Computed values

With r2SCAN, we obtain for CaNi₂Ge (P6₃/mmc) a shear modulus of 40.7 GPa, a Young's modulus of 105 GPa, a Poisson ratio of 0.29, a density of 5.49 g/cm³, a hydrostatic bulk modulus of 75.6 GPa and a universal anisotropy index of 2.4.